Computed values

Calculations on a-Si₀.₅₇Sr₀.₃₅Al₀.₀₈O₀.₈₇₃N₀.₄₉₁ with r2SCAN meta-GGA (remark: a learned potential made the glass) yield a static dielectric constant of 9.413. With r2SCAN meta-GGA, we obtain for a-As₂₇Si₂₃Se₅₀ (remark: a learned potential made the glass) a static dielectric constant of 7.445. Calculations on amorphous 57.1SiO₂–23.6Al₂O₃–19.3B₂O₃ (mol%) with r2SCAN meta-GGA (remark: a learned potential made the glass) yield a static dielectric constant of 4.870. Calculations on amorphous 69.3SiO₂–19Li₂O–11.8Al₂O₃ (mol%) with r2SCAN meta-GGA (remark: a learned potential made the glass) yield a static dielectric constant of 5.965. Calculations on amorphous 83.5Ta₂O₅–16.5HfO₂ (mol%) with r2SCAN meta-GGA (remark: a learned potential made the glass) yield a static dielectric constant of 20.026. Calculations on amorphous 71.7SnO₂–8.7In₂O₃–13SiO₂–6.5ZnO (mol%) with r2SCAN meta-GGA (remark: a learned potential made the glass) yield a static dielectric constant of 14.194. With r2SCAN meta-GGA, we obtain for amorphous 38.2SnO₂–17.8Al₂O₃–30.3SiO₂–13.8In₂O₃ (mol%) (remark: a learned potential made the glass) a static dielectric constant of 10.485. Calculations on a-Ge₁₅Sb₇As₅Se₇₃ with r2SCAN meta-GGA (remark: a learned potential made the glass) yield a static dielectric constant of 11.069. Calculations on amorphous Ge15Se67Te18 with r²SCAN+rVV10 (remark: a learned potential made the glass) yield a static dielectric constant of 13.1. Calculations on amorphous 64.9ZrO₂–27HfO₂–8.1Al₂O₃ (mol%) with r2SCAN meta-GGA (remark: a learned potential made the glass) yield a static dielectric constant of 19.233. With r2SCAN meta-GGA, we obtain for amorphous 49.6Al₂O₃–37.4SiO₂–13Y₂O₃ (mol%) (remark: a learned potential made the glass) a static dielectric constant of 7.984. With r2SCAN meta-GGA, we obtain for amorphous 45.2GeO₂–41.8ZnO–13B₂O₃ (mol%) (remark: a learned potential made the glass) a static dielectric constant of 8.414. With r2SCAN meta-GGA, we obtain for amorphous 40.8Al₂O₃–33.8SiO₂–25.4ZrO₂ (mol%) (remark: a learned potential made the glass) a static dielectric constant of 9.024.